{"compound": "CaPdAuGa2", "space_group": "P4/nmm", "method": "DFT (r2SCAN)", "real part ε1 of the complex permittivity for 633 nm light": -15, "imaginary part of the dielectric function at 633 nm": 17}
{"compound": "Ra2PBr", "space_group": "R-3m", "method": "r2SCAN+rVV10", "formation energy relative to the convex hull [meV atom⁻¹]": 0.0, "cohesive energy Ec [eV atom⁻¹]": 3.80, "D_calc [g cm⁻³]": 5.80, "SOC-corrected formation energy [eV atom⁻¹]": -1.708}
{"compound": "Sn2Se3S", "space_group": "Fmm2", "system": "fixed Pb2Se3S cell", "method": "DFT (LDA)", "computed Eg [eV]": 0.00}
{"compound": "GeB2Se5", "space_group": "Pbcn", "method": "r2SCAN+rVV10", "enthalpy of formation [eV atom⁻¹]": -0.19}
{"compound": "CoFe2(AsO4)2(OH)2·4H2O", "space_group": "P2_1/c", "method": "r2SCAN+U", "electric field gradient (EFG) Vzz at cobalt nuclei [×10²¹ V/m²]": 9.73, "asymmetry parameter of the electric field gradient at Co": 0.44, "absolute value of eQV_zz/h at the cobalt nucleus [MHz]": 98.8, "highest pure quadrupole resonance frequency of cobalt [MHz]": 20.7, "electric field gradient (EFG) Vzz at iron nuclei [×10²¹ V/m²]": 1.93, "asymmetry parameter of the electric field gradient at Fe": 0.99}
{"compound": "CaMg2H6", "space_group": "P4/mmm", "system": "(110) plane strained biaxially by +1.6%", "method": "DFT (LDA)", "lowest ω_opt(Γ) (< 0 if imaginary) [cm⁻¹]": 142.7, "⟨ε∞⟩": 4.150, "orientationally averaged refractive index in the long-wavelength limit": 2.037}
{"compound": "CoMn3O8", "space_group": "P6_3mc", "method": "r2SCAN+U", "depth of the opposite-spin VBM below the overall VBM [eV]": 0.59, "absolute difference between majority- and minority-spin CBM energies [eV]": 0.45}
{"compound": "Ti5NbGa4", "space_group": "P4/mmm", "method": "DFT (r2SCAN)", "worst-axis resistivity scaling figure of merit ρ0 × λ [×10⁻¹⁶ Ω m²]": 122, "degree of spin polarization of the current [%]": -5}
{"compound": "LiSbF4", "space_group": "P2_13", "system": "(2 1 0) surface, F (out of SbF2) termination above Sb, F, SbF (out of SbF2) and Li, from the bulk band edges", "method": "DFT (r2SCAN)", "surface IP [eV]": 7.64}
{"compound": "Ca2NiAs2", "space_group": "Cmc2_1", "method": "DFT (r2SCAN)", "Ca 3d contribution to N(EF) in states per eV per Ca atom": 0.18, "Ni 3d contribution to N(EF) in states per eV per Ni atom": 0.95, "As 4s contribution to N(EF) in states per eV per As atom": 0.005, "As 4p contribution to N(EF) in states per eV per As atom": 0.43}
{"compound": "Mg2Ni3Si2", "space_group": "Pmma", "method": "DFT (r2SCAN)", "Ni 3d contribution to N(EF) in states per eV per Ni atom": 0.42, "Si 3p contribution to N(EF) in states per eV per Si atom": 0.44}
{"compound": "ZnIn2Te3Se", "space_group": "P1", "system": "vacancy on the selenium sublattice (V_Se)", "method": "r2SCAN+rVV10 with HSE06 band edges", "remark": "further charges may be stable", "charge-state transition level (0/2+) referenced to the VBM [eV]": 0.14, "charge-state transition level (0/2+) under the CBM [eV]": 1.51, "charge-state transition level (2−/0) referenced to the VBM [eV]": 1.44, "charge-state transition level (2−/0) under the CBM [eV]": 0.20}
{"compound": "La4Ga3Si", "space_group": "Pmm2", "method": "DFT (r2SCAN)", "44 component of the elastic stiffness tensor in Voigt notation [GPa]": 27.4, "55 component of the elastic stiffness tensor in Voigt notation [GPa]": 20.7, "66 component of the elastic stiffness tensor in Voigt notation [GPa]": 50.1}
{"compound": "KMg4(PO4)3", "space_group": "Pnnm", "method": "r2SCAN+U, scaled to measurement", "Mn²⁺ luminescence energy from r2SCAN+U [eV]": 1.98}
{"compound": "ScRh2Si", "space_group": "Cmcm", "method": "DFT (r2SCAN)", "electric field gradient (EFG) Vzz at silicon nuclei [×10²¹ V/m²]": 3.01, "asymmetry parameter of the electric field gradient at Si": 0.41}
{"compound": "KLiMnO2", "space_group": "C2/m", "method": "r2SCAN+U", "constant-volume specific heat capacity at 298 K [J/(g K)]": 0.769}
{"compound": "Y2Ti2O5S2", "space_group": "I4/mmm", "method": "HSE06 + spin-orbit coupling", "intrinsic thermopower at 900 K [μV K⁻¹]": -234}
{"compound": "Sr2PtSi3", "space_group": "Fmmm", "method": "DFT (r2SCAN)", "number of 5d electrons per platinum atom in filled states": 9.2, "occupied Pt 5d band center relative to the Fermi level [eV]": -3.44, "number of 3p electrons per silicon atom in filled states": 3.3, "occupied Si 3p band center relative to the Fermi level [eV]": -2.84}
{"compound": "ZnS", "space_group": "P3m1", "method": "DFT (r2SCAN)", "remark": "signs depend on the cell's orientation", "linear electro-optic coefficient r33 [pm/V]": -2.03, "linear electro-optic coefficient r13 [pm/V]": 0.96, "linear electro-optic coefficient r51 [pm/V]": 0.96, "linear electro-optic coefficient r22 [pm/V]": 0.00}
{"compound": "Sr2GaSbTe5", "space_group": "Cmc21", "method": "r2SCAN+rVV10", "electric field gradient (EFG) Vzz at gallium nuclei [×10²¹ V/m²]": -2.94, "asymmetry parameter of the electric field gradient at Ga": 0.60, "absolute value of eQV_zz/h at the gallium nucleus [MHz]": 12.1, "highest pure quadrupole resonance frequency of gallium [MHz]": 6.43, "electric field gradient (EFG) Vzz at antimony nuclei [×10²¹ V/m²]": -6.40, "asymmetry parameter of the electric field gradient at Sb": 0.17}
{"compound": "TiMnV4Mo2", "space_group": "Pmmn", "system": "-1.6% biaxial strain in the (001) plane", "method": "DFT (r2SCAN)", "density of states N(E) averaged over approximately EF ± 0.4 eV [states/eV per atom]": 1.026, "energy relative to the unstrained structure [meV atom⁻¹]": 6.390, "average in-plane stress (tensile positive) [GPa]": -4.345}
{"compound": "YCu4Al", "space_group": "Cmmm", "method": "DFT (r2SCAN)", "bulk modulus K [GPa]": 118}
{"compound": "Na3BiSe4", "space_group": "Cmmm", "method": "DFT-PBEsol", "lowest ω_opt(Γ) (< 0 if imaginary) [cm⁻¹]": 41.43}
{"compound": "La8As3P3N", "space_group": "R-3m", "method": "r2SCAN+rVV10", "La 5d contribution to N(EF) in states per eV per La atom": 0.60, "La 4f contribution to N(EF) in states per eV per La atom": 0.053, "As 4s contribution to N(EF) in states per eV per As atom": 0.002, "As 4p contribution to N(EF) in states per eV per As atom": 0.087, "P 3p contribution to N(EF) in states per eV per P atom": 0.074, "N 2p contribution to N(EF) in states per eV per N atom": 0.006}
{"compound": "NaGeSbO5", "space_group": "C2/c", "method": "DFT (r2SCAN)", "effective mass of holes at 7° to the ab-plane normal [m₀]": 1.8, "hole effective mass at 7° from the a axis [m₀]": 4.9, "hole effective mass along b [m₀]": 5.5}
{"compound": "TaMo7", "space_group": "I4/mmm", "method": "DFT-PBEsol", "cell volume per atom [Å3/atom]": 15.6}
{"compound": "MnCd2Bi3S6", "space_group": "C2/m", "method": "hybrid DFT (HSE06)", "remark": "not the ground state", "computed Eg [eV]": 0.00}
{"compound": "Pt4CuAgGa2", "space_group": "Cmmm", "method": "DFT (LDA)", "density of states N(E) averaged over approximately EF ± 0.4 eV [states/eV per atom]": 0.258}
{"compound": "Y3Mg2VS8", "space_group": "R-3m", "system": "at 600 kelvin", "method": "DFT (r2SCAN)", "grain-interior phonon thermal conductivity parallel to a at 100 nm grain size [W/m-K]": 1.9, "lattice thermal conductivity along the b axis within a single 100 nm grain [W/m-K]": 1.9, "lattice contribution to the thermal conductivity along c within one grain of size 100 nm [W/m-K]": 1.7}
{"compound": "Ca4MgTe5", "space_group": "R-3m", "system": "under an applied pressure of 6 GPa", "method": "hybrid DFT (HSE06)", "cell volume per atom [Å3/atom]": 27.8}
{"compound": "CaAl2CO2", "space_group": "P-3m1", "method": "DD-r2SCANH", "computed Eg [eV]": 4.45}
{"compound": "HfTiNbPd", "space_group": "P4mm", "method": "DFT (r2SCAN)", "11 component of the elastic stiffness tensor in Voigt notation [GPa]": 193, "12 component of the elastic stiffness tensor in Voigt notation [GPa]": 145, "13 component of the elastic stiffness tensor in Voigt notation [GPa]": 114, "33 component of the elastic stiffness tensor in Voigt notation [GPa]": 211, "44 component of the elastic stiffness tensor in Voigt notation [GPa]": 62.9, "66 component of the elastic stiffness tensor in Voigt notation [GPa]": 67.7}